C2H6CsF2Ga [C2/c]
functional: r²SCAN+rVV10 shifted to the HSE06 gap
photon energy at which the direct absorption coefficient reaches 1 μm⁻¹: 6.12 eV
calculated absorption onset energy minus bandgap: 0.03 eV
photon energy at which the direct absorption coefficient reaches 10 μm⁻¹: 7.51 eV
direct-transition absorption coefficient α(589 nm): 0.00 per μm
ideal solar cell efficiency η (thickness L = 0.5 μm, direct absorption): 0.0 %